Calculated properties

formula, space group, theory, remark, result
BeHg4Se5, I-4, r2SCAN with spin–orbit coupling, "The undoped crystal's own electrons and holes change the coefficient by 10 μV/K or more up to 10¹⁹ per cm³ at 300 K, up to 10¹⁹ at 600 K and up to 10²⁰ at 900 K, and the second set's often at heavier doping and lower temperature too. Those values, of which some even have their sign reversed, hang on the gap, and on giving electrons and holes the same relaxation time. r2SCAN usually makes a gap too narrow. HSE06 gives these bands a gap of 0.50 eV", ratio of electrical conductivity to relaxation time at 300 K without doping 0.21 ×10¹⁸ per Ω m s; ratio of electrical conductivity to relaxation time at 600 K without doping 0.85 ×10¹⁸ per Ω m s; ratio of electrical conductivity to relaxation time at 900 K without doping 1.8 ×10¹⁸ per Ω m s
Bi2AlLiRb2, Ibam, r2SCAN with spin–orbit coupling, "The undoped crystal's own electrons and holes change the coefficient by 10 μV/K or more up to 10¹⁸ per cm³ at 600 K and up to 10¹⁹ at 900 K, and the second set's often at heavier doping and lower temperature too. Those values hang on the gap, and on giving electrons and holes the same relaxation time. r2SCAN usually makes a gap too narrow. HSE06 gives these bands a gap of 0.55 eV", "ratio of a-axis electrical conductivity to relaxation time at 300 K without doping 3.8e-05 ×10¹⁸ per Ω m s; ratio of a-axis electrical conductivity to relaxation time at 600 K without doping 0.020 ×10¹⁸ per Ω m s; ratio of a-axis electrical conductivity to relaxation time at 900 K without doping 0.25 ×10¹⁸ per Ω m s; conductivity-to-relaxation-time ratio (undoped, b direction, 900 K) 0.047 ×10¹⁸ per Ω m s"
SnTi2, P63/mmc, r2SCAN with spin–orbit coupling, "The undoped crystal's own electrons and holes change the coefficient by 10 μV/K or more up to 10²¹ per cm³ at 300 K, up to 10²¹ at 600 K and up to 10²¹ at 900 K, and the second set's often at heavier doping and lower temperature too. Those values hang on the overlap, and on giving electrons and holes the same relaxation time. HSE06 gives these bands no gap", ratio of a-axis electrical conductivity to relaxation time at 300 K without doping 23 ×10¹⁸ per Ω m s; ratio of a-axis electrical conductivity to relaxation time at 600 K without doping 35 ×10¹⁸ per Ω m s; ratio of a-axis electrical conductivity to relaxation time at 900 K without doping 49 ×10¹⁸ per Ω m s; intrinsic c-axis conductivity per unit relaxation time (σ_c/τ) at T = 300 K 80 ×10¹⁸ per Ω m s; intrinsic c-axis conductivity per unit relaxation time (σ_c/τ) at T = 600 K 120 ×10¹⁸ per Ω m s; intrinsic c-axis conductivity per unit relaxation time (σ_c/τ) at T = 900 K 150 ×10¹⁸ per Ω m s
BiPdSbO6, P-31c, r2SCAN with spin–orbit coupling, "The undoped crystal's own electrons and holes change the coefficient by 10 μV/K or more up to 10¹⁸ per cm³ at 900 K, and the second set's often at heavier doping and lower temperature too. Those values hang on the gap, and on giving electrons and holes the same relaxation time. r2SCAN usually makes a gap too narrow. HSE06 gives these bands a gap of 2.10 eV", ratio of electrical conductivity to relaxation time at 900 K without doping 0.0042 ×10¹⁸ per Ω m s
Mg2NiH4, C2/c, r2SCAN with spin–orbit coupling, -, ratio of electrical conductivity to relaxation time at 900 K without doping 0.00016 ×10¹⁸ per Ω m s
ZnNdAsO, P4/nmm, HSE, -, ratio of electrical conductivity to relaxation time at 900 K without doping 0.00054 ×10¹⁸ per Ω m s
TaO2, I41/a, r2SCAN with spin–orbit coupling, "The undoped crystal's own electrons and holes change the coefficient by 10 μV/K or more up to 10¹⁹ per cm³ at 600 K and up to 10²⁰ at 900 K, and the second set's often at heavier doping and lower temperature too. Those values, of which some even have their sign reversed, hang on the gap, and on giving electrons and holes the same relaxation time. r2SCAN usually makes a gap too narrow. HSE06 gives these bands a gap of 1.32 eV; The holes are so heavy that they may hop rather than move in bands, which the calculation assumes", ratio of a-axis electrical conductivity to relaxation time at 600 K without doping 0.017 ×10¹⁸ per Ω m s; ratio of a-axis electrical conductivity to relaxation time at 900 K without doping 0.25 ×10¹⁸ per Ω m s; intrinsic c-axis conductivity per unit relaxation time (σ_c/τ) at T = 600 K 0.026 ×10¹⁸ per Ω m s; intrinsic c-axis conductivity per unit relaxation time (σ_c/τ) at T = 900 K 0.35 ×10¹⁸ per Ω m s
Al2Sr3Si2, Immm, HSE06 with spin–orbit coupling, -, ratio of electrical conductivity to relaxation time at 300 K without doping 120 ×10¹⁸ per Ω m s; ratio of electrical conductivity to relaxation time at 600 K without doping 120 ×10¹⁸ per Ω m s; ratio of electrical conductivity to relaxation time at 900 K without doping 120 ×10¹⁸ per Ω m s
As5Te7I, Cm, HSE06 with spin–orbit coupling, -, undoped electrical conductivity over relaxation time along the third principal axis at 300 K 1.8e-05 ×10¹⁸ per Ω m s; undoped electrical conductivity over relaxation time along the third principal axis at 600 K 0.012 ×10¹⁸ per Ω m s; undoped electrical conductivity over relaxation time along the third principal axis at 900 K 0.13 ×10¹⁸ per Ω m s
Sc2Se3, C2/m, r2SCAN with spin–orbit coupling, "The undoped crystal's own electrons and holes change the coefficient by 10 μV/K or more up to 10¹⁸ per cm³ at 900 K, and the second set's often at heavier doping and lower temperature too. Those values hang on the gap, and on giving electrons and holes the same relaxation time. r2SCAN usually makes a gap too narrow. HSE06 gives these bands a gap of 1.24 eV", intrinsic electrical conductivity in the most conductive direction divided by the relaxation time at 600 K 0.0031 ×10¹⁸ per Ω m s; intrinsic electrical conductivity in the most conductive direction divided by the relaxation time at 900 K 0.076 ×10¹⁸ per Ω m s; undoped σ/τ along the second-best conducting axis at 600 K 0.0029 ×10¹⁸ per Ω m s; undoped σ/τ along the second-best conducting axis at 900 K 0.070 ×10¹⁸ per Ω m s; undoped electrical conductivity over relaxation time along the third principal axis at 600 K 0.0026 ×10¹⁸ per Ω m s; undoped electrical conductivity over relaxation time along the third principal axis at 900 K 0.065 ×10¹⁸ per Ω m s
Ga2Th, I41/amd, HSE06 with spin–orbit coupling, -, ratio of a-axis electrical conductivity to relaxation time at 300 K without doping 11 ×10¹⁸ per Ω m s; ratio of a-axis electrical conductivity to relaxation time at 600 K without doping 32 ×10¹⁸ per Ω m s; ratio of a-axis electrical conductivity to relaxation time at 900 K without doping 60 ×10¹⁸ per Ω m s; intrinsic c-axis conductivity per unit relaxation time (σ_c/τ) at T = 300 K 7.8 ×10¹⁸ per Ω m s; intrinsic c-axis conductivity per unit relaxation time (σ_c/τ) at T = 600 K 23 ×10¹⁸ per Ω m s; intrinsic c-axis conductivity per unit relaxation time (σ_c/τ) at T = 900 K 45 ×10¹⁸ per Ω m s
ordered CdTe0.25Se0.75, R3m, r2SCAN with spin–orbit coupling, "The undoped crystal's own electrons and holes change the coefficient by 10 μV/K or more up to 10¹⁹ per cm³ at 600 K and up to 10¹⁹ at 900 K, and the second set's often at heavier doping and lower temperature too. Those values, of which some even have their sign reversed, hang on the gap, and on giving electrons and holes the same relaxation time. r2SCAN usually makes a gap too narrow. HSE06 gives these bands a gap of 0.63 eV", ratio of a-axis electrical conductivity to relaxation time at 300 K without doping 0.0069 ×10¹⁸ per Ω m s; ratio of a-axis electrical conductivity to relaxation time at 600 K without doping 0.21 ×10¹⁸ per Ω m s; ratio of a-axis electrical conductivity to relaxation time at 900 K without doping 0.76 ×10¹⁸ per Ω m s; intrinsic c-axis conductivity per unit relaxation time (σ_c/τ) at T = 300 K 0.0046 ×10¹⁸ per Ω m s; intrinsic c-axis conductivity per unit relaxation time (σ_c/τ) at T = 600 K 0.15 ×10¹⁸ per Ω m s; intrinsic c-axis conductivity per unit relaxation time (σ_c/τ) at T = 900 K 0.56 ×10¹⁸ per Ω m s